Q: What does LDA give for Tl3InH4S4 (P1) (remark: doubtful: it includes the strain energy of another functional's geometry)?
A: The energy of mixing from InHS and TlHS in the P-1 structure is -4.373 meV/atom.